First-principles data

At the LDA level, trigonal GeBiSe3 [P-31m] shows a volume of the unit cell (Z = 2) of 262.7 Å³.
According to GGA-PBEsol, Y2CO [R-3m] has a volume of the conventional unit cell (hexagonal axes) of 178.7 Å³ and a number of atoms in the cell of 12.
At the PET-OMat-S (machine-learned potential) level, cubic palladium ditelluride [Pa-3] shows a conventional cell volume (12 atoms) of 299.2 Å³.
At the MACE-MPA-0 (machine-learned potential) level, trigonal ordered Cd0.5Hg0.5S0.5Se0.5 [P3m1] shows a volume of the conventional unit cell of 114.6 Å³ and a number of atoms in the cell of 4.
According to SCAN+rVV10, NbW2Mo [F-43m] has a unit cell volume (Z = 4) of 256.1 Å³.
At the GGA-PBEsol level, TaC [P63/mmc] shows a volume of the unit cell of 89.52 Å³, a number of atoms in the cell of 8 and a volume per atom of 11.19 Å³.
According to GGA-PBEsol, tetragonal Cd3SeTe2 [I4/mmm] has a volume of the conventional unit cell of 307.8 Å³ and a number of atoms in the cell of 12.
According to GGA-PBEsol, TiSnSi2O8 [P3] has a unit cell volume (12 atoms) of 229.9 Å³.
According to optB88-vdW, trigonal Fe5Pb [P-3m1] has a unit-cell volume of 81.80 Å³ and a number of formula units Z of 1.
According to MACE-MPA-0 (machine-learned potential), IrB [Cmcm] has a unit cell volume (Z = 4) of 90.29 Å³.
At the r²SCAN level, TlBiO4 [P21/c] shows a cell volume V (24 atoms) of 331.2 Å³ and a volume per atom of 13.80 Å³.
At the MACE-MPA-0 (machine-learned potential) level, cubic SrCaAuSb [F-43m] shows a unit cell volume (Z = 4) of 464.0 Å³.
According to LDA, lithium niobate-type zinc metagermanate has a unit cell volume (hexagonal axes, Z = 6) of 284.0 Å³.
At the GGA-PBE level, Zr2SnTiO8 [I-42m] shows a unit cell volume of 272.4 Å³ and a number of atoms in the cell of 24.
At the GGA-PBEsol level, orthorhombic Al4CS4 [Cmc21] shows a unit cell volume of 706.0 Å³ and a number of formula units Z of 4.
According to GGA-PBEsol, InGa6AlN8 [Cm] has a volume of the conventional unit cell of 375.3 Å³ and a number of formula units Z of 2.
At the r²SCAN level, tetragonal ScPt2Au [P4/mmm] shows a unit cell volume of 65.47 Å³ and a number of formula units Z of 1.
According to r2SCAN+rVV10, rhombohedral LuCuZn2Te4 [R3m] has a cell volume (hexagonal axes, 24 atoms) of 659.8 Å³ and a volume per atom of 27.49 Å³.
At the r2SCAN+rVV10 level, tetragonal CuKrI [P4/nmm] shows a unit cell volume (Z = 2) of 193.9 Å³.
According to GGA-PBE, Li2Ag2Sn2Sb3As [Fmm2] has a conventional cell volume (40 atoms) of 1088 Å³ and a volume per atom of 27.21 Å³.
At the r2SCAN+rVV10 level, TlGe3SbTe5 [Cm] shows a unit cell volume of 593.6 Å³ and a number of atoms in the cell of 20.
According to GGA-PBEsol, tetragonal CaLaZn [I4mm] has a unit-cell volume of 173.9 Å³, a number of atoms in the cell of 6 and a volume per atom of 28.98 Å³.
According to SCC-DFTB (tight binding), Ag [C2/m] has a volume of the conventional unit cell of 38.52 Å³ and a number of atoms in the cell of 2.
According to GGA-PBEsol, orthorhombic KHfBr2Cl [Cmcm] has a conventional cell volume (Z = 4) of 557.4 Å³.